Crystal & Space group & Method & Remark & Total spin moment [μB per formula unit] \\
\hline
tetragonal Ca$_{3}$Hf$_{5}$C$_{5}$O$_{3}$ & P4/mmm, #123 & r2SCAN meta-GGA & - & 0.00 \\
monoclinic Pd$_{3}$S$_{4}$Cl$_{2}$ & C2/m, #12 & rev-vdW-DF2 & - & 0.00 \\
Fe2As & P4/nmm & r2SCAN meta-GGA & - & 5.53 \\
Ba2Au17 & R-3m & r2SCAN meta-GGA & - & 0.00 \\
Ba2LaBiO6 & Fm-3m & r²SCANh & - & 0.00 \\
triclinic SnWO$_{5}$ & P1, #1 & r²SCAN+rVV10 & - & 0.00 \\
apatite-type Ca$_{5}$(PO$_{4}$)$_{3}$Br & - & r2SCAN meta-GGA & - & 0.00 \\
hexagonal Ba$_{2}$PdNiSb$_{2}$ & P$\bar{6}$m2, #187 & WC & - & 0.38 \\
rhombohedral Co$_{3}$Sn$_{4}$ & R$\bar{3}$m, #166 & r2SCAN meta-GGA & - & 0.00 \\
triclinic SiAsS & P$\bar{1}$, #2 & r²SCAN+rVV10 & - & 0.00 \\
tetragonal CsRb$_{2}$MnBr$_{5}$ & I4/mcm, #140 & r²SCAN+U+rVV10 & - & 0.00 \\
U3Ge & Pm-3m & r2SCAN meta-GGA & the magnetic order is undecided & 1.93 \\